First-principles data

We ran r2SCAN+U on KBaLaTi2ReO9 [Cm] and found that its density is 6.44 g/cm3 and its decomposition energy ΔE$_{d}$ (compound minus competing phases) is 84 meV per atom.
When SrWON2 [P1] is calculated with DFT-r2SCAN, the ΔE$_{f}$ is -1.59 eV atom⁻¹.
We ran DFT-r2SCAN on La$_{2}$ZrRh$_{4}$As$_{3}$ (lanthanum zirconium rhodium arsenide) [P$\bar{4}$m2] and found that its mean imaginary part of the interband dielectric function from 800 to 2500 nm is 24.
We ran DFT-r2SCAN on rhombohedral YOF [R-3m] (at 300 K) and found that its phonon frequency at which cumulative κ$_{lat}$ reaches 50% of the total is 88 cm⁻¹ and its phonon frequency at which cumulative κ$_{lat}$ reaches 90% of the total is 227 cm⁻¹.
We ran r2SCAN+rVV10 on marcasite-type NiSb$_{2}$ (010) on top of 4H SiC (11$\bar{2}$0) and found that its shortest interatomic distance across the interface is 2.03 Å and its interfacial dipole is -0.577 eV.
When TiSi2 on Si(001), with segregated Pd is calculated with r2SCAN with HSE06 band edges (remark: this method failed its lab check), the n-type SBH is 0.54 eV and the p-type SBH is 0.58 eV.
When LiPr(CO3)2 [C2/c] is calculated with DFT-r2SCAN, the V/N is 11.1 Å³/atom.
We ran r2SCAN+U+rVV10 on NaCuCl3 [P-1] and found that its size of the Cu NMR quadrupolar coupling C$_{Q}$ is 67.8 MHz and its position of the highest-frequency peak in the copper NQR spectrum is 33.9 MHz.
When the Be–Si complex ($\mathrm{Be_{Ga}}$–$\mathrm{Si_{Ga}}$) in wurtzite GaN [P6$_{3}$mc] is calculated with DFT-r2SCAN, the E$_{bind}$ (($\mathrm{Be_{Ga}}$–$\mathrm{Si_{Ga}}$)$^{0}$ from $\mathrm{Be_{Ga}}^{-}$ + $\mathrm{Si_{Ga}}^{+}$, positive = bound) is 0.47 eV.
We ran r2SCAN+U on Pb2CoMnO6 [R3] and found that its maximum atomic magnetic moment μ$_{max}$ is 2.69 Bohr magnetons, its magnetic polarization J is 0.58 T and its energy gain of the FM state over the most stable alternative spin configuration is 3 meV per magnetic atom.
When Cs$_{2}$LiV$_{3}$F$_{12}$ (cesium lithium vanadium fluoride) [R$\bar{3}$] is calculated with r2SCAN+U, the magnetic moment per atom is 0.33 μB/atom.
We ran DFT-r2SCAN on Ta$_{4}$SiSe$_{8}$ [F$\bar{4}$3m] and found that its spectral position of the reflectivity minimum is 390 nm and its R at the reflectance dip is 25 %.
When PmBiPa$_{2}$O$_{8}$ (promethium bismuth protactinium oxide) [Pmmm] is calculated with DFT-r2SCAN, the V/N is 13.6 Å³/atom.
We ran r2SCAN+rVV10 on P6/mmm NbB2(11-20) on Fm-3m RbBr(100) (remark: this method failed a lab check: work of separation) and found that its interfacial work of separation is 0.54 J/m^2.
We ran r2SCAN with HSE06 band edges on crystalline V on amorphous HfO2 with 2 O/nm² between them (remark: a learned potential made the glass; doubtful) and found that its p-type SBH is 4.208 eV.
When ordered Ba$_{0.5}$Ca$_{0.5}$Te [C2/m] is calculated with r2SCAN+rVV10 shifted to the HSE06 gap, the long-wavelength refractive index is 2.39, the ε$_{∞}$ is 5.73, the n at 589 nm is 2.60, the Δn (long-wavelength limit) is 0.012, the optical anisotropy Δn (589 nm) is 0.025 and the lowest photon energy with direct absorption coefficient α$_{dir}$ ≥ 1 μm⁻¹ is 2.76 eV.
When ordered PtS$_{0.5}$Se$_{0.5}$ [P$\bar{4}$m2] is calculated with PET-OMAD-S (machine-learned potential), the bulk modulus K is 115 GPa.
When Mg$_{2}$PbS$_{3}$ (magnesium lead sulfide) [P$\bar{3}$m1] is calculated with SCAN+rVV10, the CBM effective mass is 0.42 m₀.
We ran DD-RSH-CAM on F on Se's site in antifluorite Na2Se [Fm-3m] and found that its (+/0) level relative to the valence band maximum is 3.44 eV, its (+/0) level's depth below the conduction band minimum is 0.85 eV, its (0/-) level relative to the valence band maximum is 4.14 eV and its (0/-) level's depth below the conduction band minimum is 0.16 eV.
We ran PET-MAD-S 1.6 (machine-learned potential) on SrBeSbH [P3m1] ([0001] axis strained uniaxially by -3%) and found that its lowest Γ-point phonon frequency excluding acoustic modes (imaginary reported as negative) is 127.7 cm⁻¹.
We ran optB88-vdW on ZrTaW$_{2}$C$_{4}$ (zirconium tantalum tungsten carbide) [C2/m] and found that its DOS near E$_{F}$ (about ±0.2 eV) is 0.245 states/eV per atom.
We ran N12 on Hf2Pt2AlSb [I-42d] and found that its V/N is 19.9 Å³/atom.
When electron transport in Li$_{2}$Sb (lithium antimonide) [P$\bar{6}$2c] is calculated with HSE06+SOC, the thermoelectric power at room temperature and a carrier density of 1e+18 cm⁻³ is 8 uV/K, the thermoelectric power at room temperature and a carrier density of 1e+19 cm⁻³ is 8 uV/K, the thermoelectric power at room temperature and a carrier density of 1e+20 cm⁻³ is 11 uV/K and the thermoelectric power at room temperature and a carrier density of 1e+21 cm⁻³ is 19 uV/K.
When substitutional Nb on the Zr site ($\mathrm{Nb_{Zr}}$) in ZrMo$_{2}$O$_{8}$ (zirconium molybdenum oxide) [C2/m] is calculated with r2SCAN+rVV10 with HSE06 band edges, the zero-phonon transition energy for hole capture by the q = 0 defect is 3.35 eV, the relaxation energy for hole capture in charge state 0 is 0.81 eV, the average vibrational quantum for hole capture by a center of charge 0 is 86 meV, the classical NMP hole-capture barrier (initial charge state 0) is 1.99 eV, the emission peak energy for radiative hole capture in charge state 0 is 2.54 eV and the spectral width of the emission at room temperature (h⁺ capture, initial q = 0) is 0.64 eV.